We ran DFT (r2SCAN) on Pd<sub>2</sub>In (No. 12) and found that its absorptive part ε<sub>2</sub> of the interband dielectric function averaged from 800 to 2500 nm is 27.
We ran DFT (r2SCAN) on Y<sub>2</sub>Ru<sub>5</sub>SnB<sub>2</sub> (No. 127) and found that its absorptive part ε<sub>2</sub> of the interband dielectric function averaged from 800 to 2500 nm is 34.
When Tb<sub>2</sub>Tl (No. 59) is calculated with DFT (r2SCAN), the absorptive part ε<sub>2</sub> of the interband dielectric function averaged from 800 to 2500 nm is 31.
We ran DFT (r2SCAN) on La3Rh2Cu4 (C2/m) and found that its absorptive part ε<sub>2</sub> of the interband dielectric function averaged from 800 to 2500 nm is 31.
We ran r²SCAN+rVV10 on BaYPdTe3 (Cmcm) and found that its absorptive part ε<sub>2</sub> of the interband dielectric function averaged from 800 to 2500 nm is 6.0.
When CuAu<sub>6</sub>Al<sub>2</sub> (No. 69) is calculated with DFT (r2SCAN), the absorptive part ε<sub>2</sub> of the interband dielectric function averaged from 800 to 2500 nm is 29.
We ran DFT (r2SCAN) on Sc<sub>2</sub>HfAs<sub>2</sub> (No. 127) and found that its absorptive part ε<sub>2</sub> of the interband dielectric function averaged from 800 to 2500 nm is 22.
We ran r²SCAN+rVV10 on Sr<sub>4</sub>Ga<sub>2</sub>Bi<sub>5</sub> (No. 10) and found that its absorptive part ε<sub>2</sub> of the interband dielectric function averaged from 800 to 2500 nm is 27.